First-principles data

rhombohedral InGa2B2As5 (space group R3m, No. 160) by PBEsol -> calculated band-gap energy 0.0 eV
tetragonal PoCl2 (space group P4/mmm, No. 123), Pmmm initial structure by HISS -> calculated band-gap energy 0.0 eV